Computed values

CaIrAl<sub>2</sub> (Pnma) was studied in r²SCAN, where its imaginary part of the dielectric constant due to interband transitions at 3 eV equals 11 and its imaginary part of the dielectric constant due to interband transitions at 5 eV equals 6.8. Zr<sub>5</sub>Sn<sub>3</sub>Ge (P6<sub>3</sub>/mcm) was studied in r²SCAN, where its plasma frequency equals 2.85 eV, its Fermi velocity v<sub>F</sub> (rms) equals 3.69 ×10⁵ m/s, its figure of merit ρ<sub>0λ</sub> equals 23.8 ×10⁻¹⁶ Ω m², its lowest plasma frequency ω<sub>p</sub> equals 2.24 eV, its largest principal value of ω<sub>p</sub> equals 3.78 eV and its ρ<sub>0λ</sub> along the best axis equals 14.9 ×10⁻¹⁶ Ω m². Within r²SCAN, Mg<sub>4</sub>GaSn<sub>2</sub> (P1) is found to have a mean atomic volume of 23.1 A^3/atom. As measured, SnO2 (P42/mnm) has a band gap of 3.5 eV (approximate). Within r2SCAN+D3, rutile SnO2 (P42/mnm) is found to have a theoretical E<sub>g</sub>^dir of 1.84 eV.